First-principles data

Calculations on ZrTiMo (space group #74) with PBEsol+DMFT at 600 K with a fixed double counting yield a magnetic ions' share of the states at the poorer edge of the gap by DMFT, taken as 0 if there is no gap or a wide band sets it of 0.00 %.

Calculations on V2Pd4Au (space group #12) (double counting: fixed, bands: r2scan, kelvin: 600) with r²SCAN+DMFT at 600 K with a fixed double counting yield a magnetic ions' share of the states at the poorer edge of the gap by DMFT, taken as 0 if there is no gap or a wide band sets it of 0.00 %.

Calculations on CoNi2Cu2 (space group #166) (double counting: fixed, bands: r2scan, kelvin: 600) with r²SCAN+DMFT at 600 K with a fixed double counting yield a magnetic ions' share of the states at the poorer edge of the gap by DMFT, taken as 0 if there is no gap or a wide band sets it of 0.00 %.